First-principles data

compound & space group & method & remark & result \\
\hline
tetragonal CoNi2Rh9 & P4/mmm, No. 123 & DFT (r2SCAN) & - & unit cell volume (12 atoms) 158.2 Å³ \\
rhombohedral SrTh3CN3 & R3m, No. 160 & hybrid DFT (HSE06) & - & unit cell volume (hexagonal axes, 24 atoms) 435.8 Å³ \\
orthorhombic Fe2PtNi & Pmmm, No. 47 & PET-OMat-S (machine-learned potential) & - & unit cell volume (Z = 1) 50.66 Å³ \\
1T-iron(II) chloride & - & r²SCAN+rVV10 & - & unit cell volume (3 atoms) 63.12 Å³; volume per atom 21.04 Å³ \\
orthorhombic Zr3Pt3AlGa2 & Amm2, No. 38 & DFT (r2SCAN) & - & unit-cell volume 317.9 Å³; number of formula units Z 2 \\
tetragonal Ti4Cu3Hg & I4/mmm, No. 139 & hybrid DFT (HSE06) & - & cell volume 245.6 Å³; number of formula units Z 2 \\
orthorhombic TiNb2Ga3 & Cmmm, No. 65 & DFT-PBEsol & - & unit-cell volume 188.0 Å³; number of atoms in the cell 12 \\
monoclinic SbP2O7 & P21, No. 4 & DFT (r2SCAN) & - & volume of the conventional unit cell (Z = 2) 282.2 Å³; volume per atom 14.11 Å³ \\
monoclinic Ge2Se3 & C2/c, No. 15 & PET-OMat-S (machine-learned potential) & doubtful: it relaxed to a cell whose proportions differ from the given one's by over 8% & conventional cell volume (20 atoms) 536.1 Å³ \\
orthorhombic Zr2MoGe6 & C222, No. 21 & r²SCAN+SOC & - & unit cell volume 305.9 Å³; number of formula units Z 2 \\
RuPtCuAl3 & Amm2 & PET-MAD-S 1.6 (machine-learned potential) & - & unit cell volume 167.4 Å³; number of formula units Z 2 \\
Ni3Au3Pd2 & C222 & DFT-PBEsol & - & volume of the conventional unit cell (16 atoms) 224.7 Å³; volume per atom 14.04 Å³ \\
monoclinic KNa5O2S & Cm, No. 8 & DFT (LDA) & - & unit cell volume (Z = 2) 364.4 Å³; volume per atom 20.25 Å³ \\
cubic TiGe23N32 & P-43m, No. 215 & r²SCANh & - & conventional cell volume 551.6 Å³; number of formula units Z 1 \\
rhombohedral Dy2PdPt3In2 & R3m, No. 160 & DFT-PBE & - & unit-cell volume (hexagonal axes) 472.6 Å³; number of atoms in the cell 24; volume per atom 19.69 Å³ \\
orthorhombic Eu2RhIr & Amm2, No. 38 & DFT-PBE & - & conventional cell volume (Z = 2) 202.8 Å³ \\
monoclinic manganese phosphorus trisulfide & C2/m, No. 12 & rVV10 & - & cell volume (Z = 4) 411.4 Å³ \\
fcc Ir & Fm-3m & DFT (LDA) & - & cell volume (4 atoms) 55.24 Å³ \\
NiAs-type vanadium phosphide & P63/mmc, No. 194 & PET-OMat-S (machine-learned potential) & - & unit cell volume 53.08 Å³; number of formula units Z 2; volume per atom 13.27 Å³ \\
orthorhombic Cu2In & Cmcm, No. 63 & DFT-PBEsol & - & cell volume 176.6 Å³; number of formula units Z 4 \\
hexagonal TiMoCo6 & P-6m2, No. 187 & DFT (r2SCAN) & - & unit cell volume (Z = 1) 89.07 Å³ \\
Sc2Rh & I4/mcm & DFT (r2SCAN) & - & cell volume V (12 atoms) 239.9 Å³ \\
cubic HfGe & Fm-3m, No. 225 & DFT-PBE & - & volume of the conventional unit cell (8 atoms) 161.0 Å³; volume per atom 20.12 Å³ \\
Mn3Pd5Sn2 & R-3m & DFT (r2SCAN) & - & volume of the conventional unit cell (hexagonal axes, 30 atoms) 482.1 Å³ \\
orthorhombic BaGa4Te7 & Pmn21, No. 31 & r²SCAN+rVV10 & - & unit cell volume (Z = 2) 786.7 Å³ \\
LiPd2In4 & P4/mmm & DFT (r2SCAN) & - & volume of the conventional unit cell (Z = 1) 135.5 Å³; volume per atom 19.36 Å³ \\
CdSc2SiO6 & R3 & DFT (r2SCAN) & - & volume of the unit cell (hexagonal axes, Z = 6) 647.0 Å³ \\
monoclinic Ba15SrCu8O24 & C2, No. 5 & r²SCAN+U & - & cell volume (96 atoms) 1622 Å³ \\
orthorhombic In3GaP3Bi & Pmm2, No. 25 & DFT (r2SCAN) & - & volume of the conventional unit cell 214.8 Å³; number of atoms in the cell 8 \\
monoclinic TlP2IO8 & C2/m, No. 12 & DFT (r2SCAN) & - & cell volume V 374.4 Å³; number of atoms in the cell 24 \\
rhombohedral Zn2SeTe & R3m, No. 160 & Stillinger-Weber (force field) & - & cell volume V (hexagonal axes) 307.7 Å³; number of formula units Z 3; volume per atom 25.64 Å³ \\
orthorhombic lithium metatitanate & Cmmm, No. 65 & r²SCAN+D3(BJ)-ATM & - & unit cell volume 109.1 Å³; number of atoms in the cell 12; volume per atom 9.092 Å³ \\